Simulation summary

| Compound | Space group | Method | Electronic heat capacity coefficient γ [mJ/(mol K²)] |
|---|---|---|---|
| hexagonal GeNi3PtSi | P-6m2 | PBEsol+DMFT | 10.854 |